Task: estimate the r²SCAN result for Fe₂AsP₃ (Pm, monoclinic).
Answer: highest polar LO phonon frequency 501 1/cm

Q: What does r²SCAN give for RbC4O2N2H3S (C2/m)?
A: The highest polar LO phonon frequency is 3222 1/cm.

Q: What does r²SCAN give for Ba6Lu2W3O18 (R-3m)?
A: The highest polar LO phonon frequency is 852 1/cm.

Q: What does r²SCAN give for Bi14Mo5O36 (C2)?
A: The highest polar LO phonon frequency is 901 1/cm.